DFT results

Q: What does r2SCAN+rVV10 shifted to the HSE06 gap give for Bi(HSeO3)(SeO3) (space group Cmc21)?
A: The direct-transition absorption onset at α = 1 × 10⁴ cm⁻¹ is 5.25 eV, the theoretical blueshift of the absorption onset from the bandgap is 0.17 eV, the direct-transition absorption onset at α = 10 × 10⁴ cm⁻¹ is 5.52 eV, the direct absorption coefficient at 589 nm is 0.00 per μm and the ideal solar cell efficiency for a 0.5 μm thick absorber with direct absorption only is 0.0 %.

Q: What does HSE06+D3(BJ) give for NbTeSe (space group P-3m1)?
A: The ΔEf is -0.70 eV atom⁻¹.